First-principles data

When trigonal Cs2PdBr6 in P-3m1 is calculated with HSEsol, the magnetic moment per formula unit is 0.00 μB.
When rhombohedral InSnCl3 in R-3 is calculated with r2SCAN+rVV10, the net magnetic moment per formula unit is 0.00 μB.
We ran r2SCAN on GaSbO3 in R3m and found that its magnetic moment is 0.00 μB per formula unit.
We ran r2SCAN+rVV10 on hexagonal Ca6Ga2As2Se5 in P63/mmc and found that its total spin moment is 0.00 μB/formula unit.
We ran PBE on orthorhombic Co5Pd3Si2Ge2 in Pmm2 (remark: another spin order may be lower) and found that its net moment is 1.71 μB per formula unit.
When monoclinic KV2O3 in Cm is calculated with r2SCAN+U, the total magnetic moment is 0.00 μB/formula unit.
We ran PBEsol on monoclinic LiFeAs2O7 in C2 (remark: other calculations of this phase find no net moment) and found that its total magnetic moment is 5.00 μB/formula unit.
When alpha-quartz GeO2 in P3121 is calculated with r2SCAN, the magnetic moment per formula unit is 0.00 μB.
We ran r2SCAN on tetragonal UNiRu2 in P4/mmm (remark: the magnetic order is undecided) and found that its net magnetic moment is 0.49 μB per formula unit.
We ran r2SCAN on orthorhombic CsN in Immm and found that its total spin moment per formula unit is 0.00 μB.
We ran r2SCAN on Th4AmO10 in I4/mmm and found that its net magnetic moment is 5.00 μB/formula unit.
We ran r2SCAN on monoclinic KMo2Br5F2 in C2 and found that its total magnetic moment is 0.00 μB/formula unit.
We ran r2SCAN+rVV10 on rhombohedral RbVF3 in R-3m and found that its net magnetic moment is 0.00 μB/formula unit.
We ran HSE06 on cubic CoNi7 in Fm-3m and found that its total magnetic moment per formula unit is 7.52 μB.
When rhombohedral RbCrSe2 in R-3m is calculated with r2SCAN+rVV10 (remark: the magnetic order is undecided), the total magnetic moment is 3.0 μB per formula unit.
When orthorhombic ZnGaPS in Pmm2 is calculated with r2SCAN, the total spin moment is 0.00 μB per formula unit.
We ran PBE on RbCuHfSe3 in Cmcm and found that its total magnetic moment is 0.00 μB/formula unit.
We ran r2SCAN on tetragonal Li2O in P42/mnm and found that its magnetic moment is 0.00 μB per formula unit.
We ran r2SCAN+D3(BJ) on orthorhombic NdTe3 in Cmcm (remark: other calculations of this phase find no net moment) and found that its total spin moment is 3.01 μB per formula unit.
When VSn3SSe7 in Cm is calculated with r2SCAN+D3(BJ) (remark: another spin order may be lower), the magnetic moment is 0.99 μB per formula unit.
When rhombohedral ScInTeSe in R3m is calculated with r2SCAN+rVV10, the total magnetic moment is 0.00 μB/formula unit.
We ran HISS on hexagonal Ti3Cu2In3 in P-62m and found that its magnetic moment per formula unit is 2.57 μB.
We ran r2SCAN+rVV10 on orthorhombic ScSbSe3 in Pnma and found that its magnetic moment is 0.00 μB per formula unit.
We ran r2SCAN on orthorhombic Ba2InHO3 in Immm and found that its magnetic moment per formula unit is 0.00 μB.
We ran r2SCAN on tetragonal Li2SrBi2 in I4/mmm and found that its net moment is 0.00 μB per formula unit.
We ran r2SCAN on trigonal La9In3C2 in P-3m1 and found that its total spin moment per formula unit is 1.3 μB.
When hexagonal Zr3O in P6322 is calculated with PBEsol, the magnetic moment per formula unit is 0.00 μB.
We ran r2SCAN+U on BaCo(CO3)F2 in P63 and found that its total magnetic moment per formula unit is 0.00 μB.
When orthorhombic K3AgAl4O8 in P212121 is calculated with r2SCAN+rVV10, the magnetic moment per formula unit is 0.00 μB.
We ran r2SCAN+D4 on kagome CsTi3Bi5 and found that its net moment is 0.00 μB/formula unit.
When triclinic Rh6Pd5 in P-1 is calculated with r2SCAN (remark: the magnetic order is undecided), the magnetic moment per formula unit is 2.85 μB.
We ran r2SCAN on HoPt2 in Fd-3m (remark: 4f moments left out) and found that its magnetic moment is 0.00 μB per formula unit.